Computed values

PBEsol gives PbGe5 in P-4m2 a volume of the conventional unit cell of 307.8 Å³ and a number of formula units Z of 2.

r2SCAN predicts that Ca2Ni3Ge2 in Pmma, No. 51 has a unit cell volume (Z = 2) of 249.3 Å³ and a volume per atom of 17.81 Å³.

HSE06 predicts that ordered LiTaSe1.5S0.5 in P3m1, No. 156 has a volume of the conventional unit cell (8 atoms) of 137.1 Å³ and a volume per atom of 17.14 Å³.

PBEsol gives MnP-type PdSi in Pnma, No. 62 a unit cell volume (8 atoms) of 116.3 Å³ and a volume per atom of 14.54 Å³.